First-principles data

Crystal; Space group; Functional; Result
GePtO4; Cmmm; AM05; "unit cell volume 123.7 Å³; number of atoms in the cell 12"
Sn8Au6Ag; R-3; r2SCAN meta-GGA; "unit cell volume (hexagonal axes) 1082 Å³; number of atoms in the cell 45"
Al4YMg; P-3m1; DFT (PBEsol); "unit cell volume (Z = 2) 228.9 Å³; volume per atom 19.07 Å³"
Mn3Nb2Ta; P4/mmm; DFT-LDA; unit cell volume (Z = 1) 81.03 Å³
Ni5Fe4Y2La; C2; DFT (PBEsol); "unit cell volume 349.5 Å³; number of formula units Z 2; volume per atom 14.56 Å³"
Ta2Zr; Fd-3m; AM05; "unit cell volume 470.8 Å³; number of atoms in the cell 24"
Sc6SnGeSe4; C2/m; DFT (PBEsol); unit cell volume (24 atoms) 494.4 Å³
Sb2S2Se; R-3m; r²SCAN+rVV10; "unit cell volume (hexagonal axes) 379.3 Å³; number of atoms in the cell 15"
In4NPAs2; Amm2; GFN1-xTB (tight binding); unit cell volume (Z = 2) 391.9 Å³
wurtzite InP; P63mc; r²SCAN+D3(BJ)-ATM; unit cell volume (4 atoms) 101.9 Å³
ZrCo2Si2; Fmmm; DFT (PBEsol); "unit cell volume 262.9 Å³; number of formula units Z 4"
ordered In0.5Ga0.5As; P3m1; PET-MAD-S 1.6 (machine-learned potential); "unit cell volume (4 atoms) 102.6 Å³; volume per atom 25.66 Å³"
ordered Ba0.5Sr0.5Br2; Pmc21; r²SCAN+rVV10; "unit cell volume 382.1 Å³; number of atoms in the cell 12; volume per atom 31.84 Å³"
Ti4CSb2P; P-3m1; rVV10; "unit cell volume 135.0 Å³; number of formula units Z 1"
Pt3Mg4; P4/mmm; r2SCAN meta-GGA; "unit cell volume (Z = 1) 121.7 Å³; volume per atom 17.39 Å³"
WMnSr2O6; I4/m; r²SCAN+U; "unit cell volume 258.8 Å³; number of atoms in the cell 20"